[r2SCAN meta-GGA] Zn₂GeSiP₄ (I4̄, no. 82): heat capacity at constant volume (50 K) = 33.6 J/(mol K), heat capacity at constant volume (100 K) = 82.4 J/(mol K), heat capacity at constant volume (200 K) = 144.8 J/(mol K), heat capacity at constant volume (298 K) = 170.4 J/(mol K), heat capacity at constant volume (600 K) = 191.2 J/(mol K), heat capacity at constant volume (1000 K) = 196.8 J/(mol K)
[r2SCAN+rVV10] Rb2Pb2PaS6 (C2/m): formation energy relative to the convex hull = 74 meV per atom, crystal binding energy relative to isolated atoms = 4.25 eV per atom, total density of states (TDOS) at EF = 0.48 per eV per atom, Sommerfeld parameter γ from the bare DOS at EF = 12.5 mJ/(mol K²), density = 4.97 g/cm³, formation energy E_f calculated with spin–orbit coupling (SOC) = -1.193 eV per atom